First-principles data

Crystal  Space group  Theory  Unit cell volume [Å³]  Number of formula units Z  Volume per atom [Å³]
Cd3Lu2Y  P-3m1, No. 164  GGA-PBEsol  144.5  1  24.09